Calculated properties

SrCuSF(102) slab (P4/nmm), top layer CuF, then SrS, from the bulk band edges | DFT-r2SCAN | surface ionization energy: 3.62 eV
Cs$_3$CoBr$_5$(100) slab (I4/mcm), top layer Cs, then 2 Br, from the bulk band edges | r²SCAN+U+rVV10 | surface ionization energy: 5.88 eV